r²SCAN gives Zr2PdPt9 (space group P4/mmm) a first-neighbor distance r(Zr–Pt) of 2.77 Å, a first-neighbor distance r(Pd–Pt) of 2.82 Å and a Pt–Pt nearest-neighbor distance of 2.82 Å.